First-principles data

With HSE06 + SOC, we obtain for conduction electrons in BaMg2Sn2 in P4/nmm a Seebeck coefficient α for a doping density of 1e+21/cm³ at 600 K of -2 μV K⁻¹.

With HSE06 hybrid DFT, we obtain for substitutional Cl on the O site in La–O glass (40 at.% La and 60 at.% O) (remark: this method failed its lab check; a learned potential made the glass; the carrier often lies away from the defect) a standard deviation of the (+1/0) charge transition level above the VBM across sites of 0.15 eV and a standard deviation of the (0/-1) charge transition level above the VBM across sites of 0.05 eV.

Calculations on Hg3ZnSe2STe in Cm with r2SCAN meta-GGA yield a highest Γ-point phonon frequency of the simulation cell of 267.5 cm-1 and a mixing energy relative to Hg3ZnS3Te and Hg3ZnSe3Te in the R3m structure of 2.331 meV per atom.

Calculations on MgHg7SSe7 in P3m1 with r2SCAN meta-GGA yield a frequency of the lowest Γ-point optical mode (negative values denote imaginary frequencies) of 13.10 cm-1.

With r2SCAN meta-GGA, we obtain for LaYAlGe in Amm2 an Im ε_inter at ħω = 3 eV of 15 and an Im ε_inter at ħω = 5 eV of 8.9.

With r2SCAN meta-GGA, we obtain for MgCN2 in R-3m an electron polaron coupling constant α of 2.76, a polaron binding energy E_pol (electron) of 204 meV, an electron polaron effective mass of 1.8 m₀, a Fröhlich α (holes) of 3.45, a polaron binding energy Ep (holes) of 257 meV and a h⁺ polaron eff. mass of 3.8 m₀.

With r2SCAN meta-GGA, we obtain for In2C3N6 in R32 a direction-averaged optical dielectric constant of 3.917, an orientationally averaged refractive index in the long-wavelength limit of 1.979 and a signed birefringence (nε − nω) of 0.606.

Calculations on LaNiCuAs2 in I-4m2 with r2SCAN meta-GGA yield a reflectance at 450 nm of 46 %, a reflectance at 550 nm of 43 %, a reflectance at 633 nm of 44 % and a reflectance at 650 nm of 45 %.

With r2SCAN meta-GGA, we obtain for RbBa2PaO5 in Immm an electron band mass of 1.50 m₀.

Calculations on K3TaTe2Se2 in Fmm2 with r²SCAN+rVV10 yield an equilibrium morphology flatness of 1.041.

With r²SCAN+rVV10, we obtain for Sn-119 Mossbauer data on Cs2HgSn3Se8 in P2_12_12_1 a mean IS (vs. CaSnO3 or SnO2) of 1.60 mm/s.

With r²SCAN+rVV10, we obtain for K2Rh2NpSe6 in C2/m an average volume per atom of 25.6 Å³/atom.

With r²SCAN + SOC, we obtain for holes in Ge5Si11 in P1 (remark: The undoped crystal's own electrons and holes change the coefficient by 10 μV/K or more up to 10¹⁹ per cm³ at 900 K, and the second set's often at heavier doping and lower temperature too. Those values hang on the gap, and on giving electrons and holes the same relaxation time. r2SCAN usually makes a gap too narrow. HSE06 gives these bands a gap of 1.03 eV) a highest power factor normalised by the relaxation time at 300 K of 12 ×10¹⁰ W/(m K² s), a highest power factor normalised by the relaxation time at 600 K of 34 ×10¹⁰ W/(m K² s) and a highest power factor normalised by the relaxation time at 900 K of 56 ×10¹⁰ W/(m K² s).

Calculations on SrAuGa4 in Cmcm with r2SCAN meta-GGA yield a mean Bader atomic volume of strontium of 18.1 Å^3, a mean Bader atomic volume of gold of 24.8 Å^3 and a mean Bader atomic volume of gallium of 19.8 Å^3.

Calculations on KGaGe in P6_3/mmc with HSE06 hybrid DFT yield an average volume per atom of 28.5 Å³/atom.

Calculations on Sr2Pt3Sn in R-3m with r2SCAN meta-GGA yield an elastic shear modulus of 39.9 GPa, a tensile modulus of 106 GPa, a Poisson's ratio of 0.33, a crystallographic density Dx of 11.4 g/cm^3, a bulk modulus of elasticity of 105 GPa and an elastic anisotropy (universal index) of 0.54.

With r2SCAN meta-GGA, we obtain for CsLu(SeO4)2 in P-3 an elastic shear modulus of 14.0 GPa, a tensile modulus of 32.5 GPa, a Poisson's ratio of 0.16, a crystallographic density Dx of 4.40 g/cm^3, a bulk modulus of elasticity of 16.0 GPa and an elastic anisotropy (universal index) of 0.85.

With r2SCAN meta-GGA, we obtain for La5Gd3O12 in P1 a computed smallest direct gap of 4.06 eV.

With MS2, we obtain for SnHfO3 in P2_1/m (remark: doubtful) an electron band mass of 1.08 m₀.

With r2SCAN meta-GGA, we obtain for Sr6ScAl(BO3)6 in R-3 (at 300 K) an a-axis lattice thermal conductivity of a single 100 nm grain of 2.0 W m-1 K-1, an intragranular κ_lat along the b axis (grain size 100 nm) of 2.0 W m-1 K-1 and a lattice thermal conductivity along the c axis within a single 100 nm grain of 2.6 W m-1 K-1.

Calculations on CaMg7Ni5 in Imm2 with r2SCAN meta-GGA yield a Ni–Ni nearest-neighbor distance of 2.55 angstrom, a NN Mg–Ni separation of 2.57 angstrom and a NN Ca–Mg separation of 2.89 angstrom.

Calculations on Pt6AgSb in Fm-3m (on the lattice of Pt6CuSb) with WC yield a mean density of states in a window of roughly ±0.2 eV centred on EF of 0.721 states/eV per atom.

With r²SCAN + SOC, we obtain for conduction electrons in Lu(OH)2Cl in P2_1/m a highest power factor normalised by the relaxation time at 300 K of 4.4 ×10¹⁰ W/(m K² s), a highest power factor normalised by the relaxation time at 600 K of 13 ×10¹⁰ W/(m K² s) and a highest power factor normalised by the relaxation time at 900 K of 22 ×10¹⁰ W/(m K² s).

With r2SCAN meta-GGA, we obtain for Cu6ZnSn in P-6m2 a Fermi-level density of states g(EF) in the presence of SOC of 0.31 per eV per atom.

With r2SCAN meta-GGA, we obtain for Y3Pt2Zn3 in P-62m an Im ε_inter at ħω = 0.5 eV of 104, an Im ε_inter at ħω = 0.75 eV of 76, an Im ε_inter at ħω = 1 eV of 40, an Im ε_inter at ħω = 1.25 eV of 26, an Im ε_inter at ħω = 1.5 eV of 20 and an Im ε_inter at ħω = 2 eV of 14.

Calculations on Cu5InGe in P4/mmm with r2SCAN meta-GGA yield an electronic density of states at the Fermi level N(EF) of 0.31 per eV per atom.

Calculations on the (110) facet of TiRh8 in I4/mmm (11.4 Å film) with N12 (remark: doubtful: it includes the strain energy of another functional's geometry) yield a surface energy of 2.39 J m-2.

With r²SCAN+rVV10, we obtain for Rb2NpPuSe4 in P2/m an energy above the convex hull of 0.0 meV per atom, a crystal binding energy relative to isolated atoms of 4.45 eV/atom, a crystallographic density Dx of 6.30 g/cm^3 and a SOC-corrected formation energy of -1.753 eV/atom.

Calculations on Sr4Fe3RuO12 in P4/mmm with r2SCAN meta-GGA yield a formation energy per atom of -2.25 eV/atom.

Calculations on ordered ScIn0.25Al0.75 in Pmma with r2SCAN meta-GGA yield a Sc 3d orbital occupancy per atom of 1.9, an occupied Sc 3d band center relative to the Fermi level of -1.69 eV, an In 5s orbital occupancy per atom of 1.1, an occupied In 5s band center relative to the Fermi level of -6.32 eV, an In 5p orbital occupancy per atom of 2.5 and an occupied In 5p band center relative to the Fermi level of -2.81 eV.

With r2SCAN meta-GGA, we obtain for Ho2MgGe2 in P4/mbm an average volume per atom of 21.9 Å³/atom.

Calculations on the (001) facet of HgGeSe in P2_1/m (a half-occupied layer of Hg termination above GeSe) with r²SCAN+rVV10 yield a WF of 4.40 eV.